{"formula": "tetragonal LiGaSe2", "sg": "P-4m2, #115", "xc": "HISS", "unit-cell volume [Å³]": 90.99, "number of atoms in the cell": 4}